{"formula": "film of cubic CuBr(100) on cubic GaP(100), lattice match 2", "xc": "r2SCAN+rVV10", "remark": "not checked against measurements", "valence offset (film less substrate) [eV]": 1.02, "conduction offset (film less substrate) [eV]": 0.11}
{"formula": "film of rock-salt NiO(100) on tetragonal AgAlS2(101)", "xc": "r2SCAN+rVV10 with HSE06 band edges", "valence offset (film less substrate) [eV]": -0.84, "conduction offset (film less substrate) [eV]": 0.60}